crystal; space group; functional; remark; result
orthorhombic Ag2GeTe2S; Cmc21, #36; r2SCAN + SOC; The undoped crystal's own electrons and holes change the coefficient by 10 μV/K or more up to 10¹⁸ per cm³ at 300 K, up to 10¹⁹ at 600 K and up to 10²⁰ at 900 K, and the second set's often at heavier doping and lower temperature too. Those values, of which some even have their sign reversed, hang on the gap, and on giving electrons and holes the same relaxation time. r2SCAN usually makes a gap too narrow. HSE06 gives these bands a gap of 0.62 eV; "undoped conductivity over relaxation time (300 K) 0.028 ×10¹⁸ per Ω m s; undoped conductivity over relaxation time (600 K) 0.45 ×10¹⁸ per Ω m s; undoped conductivity over relaxation time (900 K) 1.4 ×10¹⁸ per Ω m s"
monoclinic cuprous oxide; P21/m, #11; r2SCAN + SOC; The undoped crystal's own electrons and holes change the coefficient by 10 μV/K or more up to 10²⁰ per cm³ at 300 K, up to 10²⁰ at 600 K and up to 10²¹ at 900 K, and the second set's often at heavier doping and lower temperature too. Those values, of which some even have their sign reversed, hang on the overlap, and on giving electrons and holes the same relaxation time. r2SCAN can close a real gap. HSE06 gives these bands a gap of 0.35 eV; "undoped conductivity over relaxation time (300 K) 12 ×10¹⁸ per Ω m s; undoped conductivity over relaxation time (600 K) 13 ×10¹⁸ per Ω m s; undoped conductivity over relaxation time (900 K) 15 ×10¹⁸ per Ω m s"
monoclinic Ba2SiP2; P21/c, #14; r2SCAN + SOC; The undoped crystal's own electrons and holes change the coefficient by 10 μV/K or more up to 10¹⁸ per cm³ at 600 K and up to 10¹⁹ at 900 K, and the second set's often at heavier doping and lower temperature too. Those values, of which some even have their sign reversed, hang on the gap, and on giving electrons and holes the same relaxation time. r2SCAN usually makes a gap too narrow. HSE06 gives these bands a gap of 0.80 eV; "undoped conductivity over relaxation time (300 K) 4e-05 ×10¹⁸ per Ω m s; undoped conductivity over relaxation time (600 K) 0.023 ×10¹⁸ per Ω m s; undoped conductivity over relaxation time (900 K) 0.25 ×10¹⁸ per Ω m s"
monoclinic C14H6AgN7O3; Cm, #8; r2SCAN + SOC; -; undoped conductivity over relaxation time (900 K) 0.00084 ×10¹⁸ per Ω m s
tetragonal indium(III) telluride; I41md, #109; HSE06 + SOC; -; undoped conductivity over relaxation time (900 K) 0.00020 ×10¹⁸ per Ω m s
CaCuScTe2Se; Cmcm; HSE06 + SOC; -; "undoped conductivity over relaxation time (600 K) 0.00088 ×10¹⁸ per Ω m s; undoped conductivity over relaxation time (900 K) 0.025 ×10¹⁸ per Ω m s"
orthorhombic InZnYSe3; Cmcm, #63; r2SCAN + SOC; -; undoped conductivity over relaxation time (900 K) 0.00016 ×10¹⁸ per Ω m s
cubic GaCo4CuS8; F-43m, #216; HSE06 + SOC; -; undoped conductivity over relaxation time (900 K) 0.0014 ×10¹⁸ per Ω m s
rhombohedral TiAg3Y3S8; R-3m, #166; HSE06 + SOC; -; "undoped conductivity over relaxation time (a, 900 K) 0.00070 ×10¹⁸ per Ω m s; undoped conductivity over relaxation time (c, 900 K) 0.00073 ×10¹⁸ per Ω m s"
orthorhombic tetraindium triselenide; Pnnm, #58; r2SCAN + SOC; The undoped crystal's own electrons and holes change the coefficient by 10 μV/K or more up to 10¹⁸ per cm³ at 600 K and up to 10¹⁹ at 900 K, and the second set's often at heavier doping and lower temperature too. Those values, of which some even have their sign reversed, hang on the gap, and on giving electrons and holes the same relaxation time. r2SCAN usually makes a gap too narrow. HSE06 gives these bands a gap of 0.59 eV; "undoped conductivity over relaxation time (a, 300 K) 0.00032 ×10¹⁸ per Ω m s; undoped conductivity over relaxation time (a, 600 K) 0.045 ×10¹⁸ per Ω m s; undoped conductivity over relaxation time (a, 900 K) 0.32 ×10¹⁸ per Ω m s; undoped conductivity over relaxation time (b, 300 K) 0.00061 ×10¹⁸ per Ω m s; undoped conductivity over relaxation time (b, 600 K) 0.078 ×10¹⁸ per Ω m s; undoped conductivity over relaxation time (b, 900 K) 0.50 ×10¹⁸ per Ω m s"
orthorhombic CuYSrTeS2; Cmcm, #63; HSE06 + SOC; -; "undoped conductivity over relaxation time (a, 900 K) 0.0028 ×10¹⁸ per Ω m s; undoped conductivity over relaxation time (b, 900 K) 0.00023 ×10¹⁸ per Ω m s; undoped conductivity over relaxation time (c, 900 K) 0.00079 ×10¹⁸ per Ω m s"
cubic SiAs4Se8; F-43m, #216; HSE06 + SOC; -; "undoped conductivity over relaxation time (600 K) 0.00090 ×10¹⁸ per Ω m s; undoped conductivity over relaxation time (900 K) 0.039 ×10¹⁸ per Ω m s"
monoclinic TiHf2S6; C2/m, #12; HSE06 + SOC; -; "undoped conductivity over relaxation time (best conducting, 600 K) 8.5e-05 ×10¹⁸ per Ω m s; undoped conductivity over relaxation time (best conducting, 900 K) 0.0099 ×10¹⁸ per Ω m s; undoped conductivity over relaxation time (second, 600 K) 6.7e-05 ×10¹⁸ per Ω m s; undoped conductivity over relaxation time (second, 900 K) 0.0068 ×10¹⁸ per Ω m s; undoped conductivity over relaxation time (third, 600 K) 3.5e-05 ×10¹⁸ per Ω m s; undoped conductivity over relaxation time (third, 900 K) 0.0049 ×10¹⁸ per Ω m s"
monoclinic SrGe3S4; Pm, #6; r2SCAN + SOC; The undoped crystal's own electrons and holes change the coefficient by 10 μV/K or more up to 10¹⁸ per cm³ at 900 K, and the second set's often at heavier doping and lower temperature too. Those values hang on the gap, and on giving electrons and holes the same relaxation time. r2SCAN usually makes a gap too narrow. HSE06 gives these bands a gap of 1.19 eV; "undoped conductivity over relaxation time (best conducting, 600 K) 0.0016 ×10¹⁸ per Ω m s; undoped conductivity over relaxation time (best conducting, 900 K) 0.052 ×10¹⁸ per Ω m s; undoped conductivity over relaxation time (second, 600 K) 0.0012 ×10¹⁸ per Ω m s; undoped conductivity over relaxation time (second, 900 K) 0.037 ×10¹⁸ per Ω m s; undoped conductivity over relaxation time (third, 600 K) 0.00012 ×10¹⁸ per Ω m s; undoped conductivity over relaxation time (third, 900 K) 0.0036 ×10¹⁸ per Ω m s"
AgGaSnTe4; I-4; r2SCAN + SOC; The undoped crystal's own electrons and holes change the coefficient by 10 μV/K or more up to 10¹⁹ per cm³ at 900 K, and the second set's often at heavier doping and lower temperature too. Those values hang on the gap, and on giving electrons and holes the same relaxation time. r2SCAN usually makes a gap too narrow. HSE06 gives these bands a gap of 0.96 eV; "undoped conductivity over relaxation time (a, 300 K) 8.3e-06 ×10¹⁸ per Ω m s; undoped conductivity over relaxation time (a, 600 K) 0.0070 ×10¹⁸ per Ω m s; undoped conductivity over relaxation time (a, 900 K) 0.098 ×10¹⁸ per Ω m s; undoped conductivity over relaxation time (c, 300 K) 6.9e-06 ×10¹⁸ per Ω m s; undoped conductivity over relaxation time (c, 600 K) 0.0072 ×10¹⁸ per Ω m s; undoped conductivity over relaxation time (c, 900 K) 0.10 ×10¹⁸ per Ω m s"
monoclinic BiBa6P3; P21/m, #11; r2SCAN + SOC; The undoped crystal's own electrons and holes change the coefficient by 10 μV/K or more up to 10¹⁸ per cm³ at 600 K and up to 10¹⁹ at 900 K, and the second set's often at heavier doping and lower temperature too. Those values hang on the gap, and on giving electrons and holes the same relaxation time. r2SCAN usually makes a gap too narrow. HSE06 gives these bands a gap of 0.78 eV; "undoped conductivity over relaxation time (300 K) 3.5e-05 ×10¹⁸ per Ω m s; undoped conductivity over relaxation time (600 K) 0.023 ×10¹⁸ per Ω m s; undoped conductivity over relaxation time (900 K) 0.24 ×10¹⁸ per Ω m s"